Bi4SOSe2Cl4 [Cm] was studied in r²SCAN+D3(BJ), where its shortest distance from Bi to its first shell of neighbours equals 2.195 Å and its longest distance from Bi to its first shell of neighbours equals 3.102 Å.